Calculated properties

formula	symmetry	case	theory	calculated band gap [eV]
BeCdO2	I-42d	+2% axial strain along [100] at fixed cross-section	HSE06 hybrid DFT	2.82
Au2H2SeS	Cm	-	HSE06+D3(BJ)	2.53
BaRh2Ge2(101) surface	I4/mmm	slab thickness = 7.9 Å	HISS	0.00
RaB4S7	Pmn21	-	r2SCAN meta-GGA	3.25
K2HgSeTe	P21/m	(100) surface, 15.9 Å film	DFT-LDA	0.82
Ni2Al5(001) surface	C2/c	slab thickness = 13.2 Å	HSE06 hybrid DFT	0.00
C12H10CuN6S2	C2/c	-	HSE06 hybrid DFT	2.30
ZnSn2O5	C2/c	-	evGW0@PBEsol	2.95